With DFT (PBEsol), we obtain for EuAu₂Ge₂ (space group I4/mmm) a bulk resistivity at room temperature of 25.0 uOhm cm. Calculations on LaCu₄P₃ (space group P4/nmm) with DFT (r2SCAN) yield a bulk resistivity at room temperature of 31.0 uOhm cm. With DFT (r2SCAN), we obtain for CaIn5O8 (space group F-43m) a bulk resistivity at room temperature of 160.0 uOhm cm. With DFT (r2SCAN), we obtain for Zr2Pd2CuAgIn2 (space group P-4m2) a bulk resistivity at room temperature of 34.0 uOhm cm.